Co2RhIr2 (P-3m1) by r²SCAN -> main component Vzz of the EFG tensor at Co -2.54 ×10²¹ V/m², asymmetry parameter η of the Co EFG tensor 0.00, magnitude of CQ(Co) 25.8 MHz, highest Co NQR frequency 5.53 MHz, asymmetry parameter η of the Rh EFG tensor 0.00
KAg3VSe4 (P-43m) by r2SCAN+rVV10 -> main component Vzz of the EFG tensor at V 7.13 ×10²¹ V/m², asymmetry parameter η of the V EFG tensor 0.00, magnitude of CQ(V) 8.96 MHz, highest V NQR frequency 1.92 MHz, main component Vzz of the EFG tensor at Se 5.42 ×10²¹ V/m², asymmetry parameter η of the Se EFG tensor 0.85
Tl5I2Cl3 (C2/m) by r2SCAN+rVV10 -> main component Vzz of the EFG tensor at I -1.82 ×10²¹ V/m², asymmetry parameter η of the I EFG tensor 0.95, magnitude of CQ(I) 30.4 MHz, highest I NQR frequency 8.09 MHz
PbCrOsO6 (P312) by r²SCAN -> main component Vzz of the EFG tensor at O 4.49 ×10²¹ V/m², asymmetry parameter η of the O EFG tensor 0.82, magnitude of CQ(O) 2.78 MHz, highest O NQR frequency 0.758 MHz
TaOBr3 (C2/m) by r2SCAN+rVV10 -> main component Vzz of the EFG tensor at Ta -70.2 ×10²¹ V/m², asymmetry parameter η of the Ta EFG tensor 0.13, magnitude of CQ(Ta) 5379 MHz, highest Ta NQR frequency 1151 MHz, main component Vzz of the EFG tensor at O -0.29 ×10²¹ V/m², asymmetry parameter η of the O EFG tensor 0.16
FrSc5Se8 (C2/m) by r2SCAN+rVV10 -> main component Vzz of the EFG tensor at Fr 20.5 ×10²¹ V/m², asymmetry parameter η of the Fr EFG tensor 0.45
NpPS4 (I4_1/acd) by r²SCAN -> main component Vzz of the EFG tensor at P 0.34 ×10²¹ V/m², asymmetry parameter η of the P EFG tensor 0.47
Au2Zn (P6_3/mmc) by r²SCAN -> main component Vzz of the EFG tensor at Zn 3.45 ×10²¹ V/m², asymmetry parameter η of the Zn EFG tensor 0.00, magnitude of CQ(Zn) 10.2 MHz, highest Zn NQR frequency 3.05 MHz
BaAg2ZrF8 (P2/m) by r²SCAN -> main component Vzz of the EFG tensor at Ag 9.85 ×10²¹ V/m², asymmetry parameter η of the Ag EFG tensor 0.16, main component Vzz of the EFG tensor at Ba -14.8 ×10²¹ V/m², asymmetry parameter η of the Ba EFG tensor 0.29, magnitude of CQ(Ba) 84.5 MHz, highest Ba NQR frequency 42.8 MHz
RbLiTiS3 (C2/c) by r²SCAN -> main component Vzz of the EFG tensor at Rb 3.80 ×10²¹ V/m², asymmetry parameter η of the Rb EFG tensor 0.41, magnitude of CQ(Rb) 12.3 MHz, highest Rb NQR frequency 6.31 MHz, main component Vzz of the EFG tensor at Li -0.049 ×10²¹ V/m², asymmetry parameter η of the Li EFG tensor 0.15
ZrSnSeS3 (Pmn2_1) by r2SCAN+rVV10 -> main component Vzz of the EFG tensor at Se -20.7 ×10²¹ V/m², asymmetry parameter η of the Se EFG tensor 0.31
SrCaZr2O6 (Cmmm) by r²SCAN -> main component Vzz of the EFG tensor at Sr 10.8 ×10²¹ V/m², asymmetry parameter η of the Sr EFG tensor 0.60, magnitude of CQ(Sr) 80.0 MHz, highest Sr NQR frequency 12.9 MHz, main component Vzz of the EFG tensor at Ca 4.21 ×10²¹ V/m², asymmetry parameter η of the Ca EFG tensor 0.79
KAuI2Br2 (P21/c) by r2SCAN+rVV10 -> main component Vzz of the EFG tensor at K 1.24 ×10²¹ V/m², asymmetry parameter η of the K EFG tensor 0.37, magnitude of CQ(K) 1.81 MHz, highest K NQR frequency 0.927 MHz, main component Vzz of the EFG tensor at I 81.7 ×10²¹ V/m², asymmetry parameter η of the I EFG tensor 0.09
NaAl(AsO4)F (C2/c) by r²SCAN -> main component Vzz of the EFG tensor at Na 1.38 ×10²¹ V/m², asymmetry parameter η of the Na EFG tensor 0.25, magnitude of CQ(Na) 3.47 MHz, highest Na NQR frequency 1.75 MHz, main component Vzz of the EFG tensor at Al 1.69 ×10²¹ V/m², asymmetry parameter η of the Al EFG tensor 0.44
La2MgPd3Sb4 (P-4m2) by r²SCAN -> main component Vzz of the EFG tensor at La 4.81 ×10²¹ V/m², asymmetry parameter η of the La EFG tensor 0.08, magnitude of CQ(La) 23.9 MHz, highest La NQR frequency 5.13 MHz, main component Vzz of the EFG tensor at Mg -0.45 ×10²¹ V/m², asymmetry parameter η of the Mg EFG tensor 0.00
Zr5ZnSb9 (P4/n) by r²SCAN -> main component Vzz of the EFG tensor at Zn -3.40 ×10²¹ V/m², asymmetry parameter η of the Zn EFG tensor 0.00, magnitude of CQ(Zn) 10.0 MHz, highest Zn NQR frequency 3.01 MHz